DFT results

[r2SCAN] LaPd6Si4 (P-6m2): colour CIELAB (L*) = 73, colour CIELAB (a*) = 3, colour CIELAB (b*) = -2, colour CIELAB (C*) = 3
[r2SCAN] PdAuSn2 (P-3m1): colour CIELAB (L*) = 89, colour CIELAB (a*) = -3, colour CIELAB (b*) = 6, colour CIELAB (C*) = 6
[r2SCAN] Hf2Ta2Al3 (P6/mmm): colour CIELAB (L*) = 83, colour CIELAB (a*) = -2, colour CIELAB (b*) = 2, colour CIELAB (C*) = 3
[r2SCAN] CuAg2Ga8 (Immm): colour CIELAB (L*) = 92, colour CIELAB (a*) = 0.00, colour CIELAB (b*) = 0.00, colour CIELAB (C*) = 0.00
[r2SCAN] Y3Ir2Si4 (C2/m): colour CIELAB (L*) = 73, colour CIELAB (a*) = 1, colour CIELAB (b*) = 2, colour CIELAB (C*) = 3
[r2SCAN] La3Mg4In4 (Immm): colour CIELAB (L*) = 83, colour CIELAB (a*) = -3, colour CIELAB (b*) = 2, colour CIELAB (C*) = 4
[r2SCAN] Sc2NiPt3Ga2 (P3m1): colour CIELAB (L*) = 75, colour CIELAB (a*) = 3, colour CIELAB (b*) = 7, colour CIELAB (C*) = 7
[r2SCAN] Cs5Hg19 (I4/m): colour CIELAB (L*) = 69, colour CIELAB (a*) = 0.00, colour CIELAB (b*) = -5, colour CIELAB (C*) = 5
[r2SCAN] Y3RuIn3Sn2 (P-62m): colour CIELAB (L*) = 74, colour CIELAB (a*) = 2, colour CIELAB (b*) = -8, colour CIELAB (C*) = 8
[r2SCAN] Y3Pd4Sn (Pm): colour CIELAB (L*) = 76, colour CIELAB (a*) = 3, colour CIELAB (b*) = 8, colour CIELAB (C*) = 8
[r2SCAN] CaCuGa (Pnma): colour CIELAB (L*) = 81, colour CIELAB (a*) = -2, colour CIELAB (b*) = 0.00, colour CIELAB (C*) = 2
[r2SCAN] Au3GaAl2 (P21/m): colour CIELAB (L*) = 83, colour CIELAB (a*) = 0.00, colour CIELAB (b*) = -1, colour CIELAB (C*) = 1
[r2SCAN] NdIrSi (P213): colour CIELAB (L*) = 77, colour CIELAB (a*) = 1, colour CIELAB (b*) = 2, colour CIELAB (C*) = 2
[r2SCAN] SrMgAu (P4/nmm): colour CIELAB (L*) = 86, colour CIELAB (a*) = 1, colour CIELAB (b*) = 0.00, colour CIELAB (C*) = 1
[r2SCAN+rVV10] Sb3Se4 (C2/m): colour CIELAB (L*) = 78, colour CIELAB (a*) = 1, colour CIELAB (b*) = -4, colour CIELAB (C*) = 4
[r2SCAN] Zr2Ru12Si7 (P-6): colour CIELAB (L*) = 79, colour CIELAB (a*) = -2, colour CIELAB (b*) = -1, colour CIELAB (C*) = 2
[r2SCAN] Mg3Pd7As4 (C2/m): colour CIELAB (L*) = 77, colour CIELAB (a*) = 4, colour CIELAB (b*) = 4, colour CIELAB (C*) = 6
[r2SCAN] Ca6Au5P (Immm): colour CIELAB (L*) = 77, colour CIELAB (a*) = -2, colour CIELAB (b*) = 7, colour CIELAB (C*) = 7
[r2SCAN] Mg4PdZn2 (R-3m): colour CIELAB (L*) = 85, colour CIELAB (a*) = 0.00, colour CIELAB (b*) = -2, colour CIELAB (C*) = 2
[r2SCAN] ScPt5Sb (P4/mmm): colour CIELAB (L*) = 85, colour CIELAB (a*) = -3, colour CIELAB (b*) = 2, colour CIELAB (C*) = 3
[r2SCAN] YSeS (P2_1/c): colour CIELAB (L*) = 73, colour CIELAB (a*) = -3, colour CIELAB (b*) = 15, colour CIELAB (C*) = 16
[r2SCAN] Y3Mg (P4/mmm): colour CIELAB (L*) = 77, colour CIELAB (a*) = 1, colour CIELAB (b*) = 0.00, colour CIELAB (C*) = 1
[r2SCAN] Ca2PtAl3 (P63/mmc): colour CIELAB (L*) = 78, colour CIELAB (a*) = 4, colour CIELAB (b*) = -3, colour CIELAB (C*) = 5
[r2SCAN] W2Fe3Co (P6_3/mmc): colour CIELAB (L*) = 81, colour CIELAB (a*) = 0.00, colour CIELAB (b*) = 2, colour CIELAB (C*) = 2
[r2SCAN] Ba2AuZn3 (Fmmm): colour CIELAB (L*) = 85, colour CIELAB (a*) = -2, colour CIELAB (b*) = 7, colour CIELAB (C*) = 7
[r2SCAN] Sr2PdGa5 (Cmcm): colour CIELAB (L*) = 81, colour CIELAB (a*) = -2, colour CIELAB (b*) = 2, colour CIELAB (C*) = 3
[r2SCAN] Zr2Pt2Zn3 (C2/m): colour CIELAB (L*) = 77, colour CIELAB (a*) = 1, colour CIELAB (b*) = 5, colour CIELAB (C*) = 5
[r2SCAN] Ti2Ni2PtCuAl2 (P-4m2): colour CIELAB (L*) = 73, colour CIELAB (a*) = -4, colour CIELAB (b*) = 0.00, colour CIELAB (C*) = 4
[r2SCAN] NbVCo2 (P4/mmm): colour CIELAB (L*) = 78, colour CIELAB (a*) = -1, colour CIELAB (b*) = -2, colour CIELAB (C*) = 2
[r2SCAN] Sc2Au3In (P-3m1): colour CIELAB (L*) = 75, colour CIELAB (a*) = 4, colour CIELAB (b*) = 3, colour CIELAB (C*) = 5
[r2SCAN] TaFeRhPt (Pmmm): colour CIELAB (L*) = 83, colour CIELAB (a*) = -1, colour CIELAB (b*) = 0.00, colour CIELAB (C*) = 1
[r2SCAN+rVV10] Au2AsTe (Cm): colour CIELAB (L*) = 72, colour CIELAB (a*) = -1, colour CIELAB (b*) = -1, colour CIELAB (C*) = 1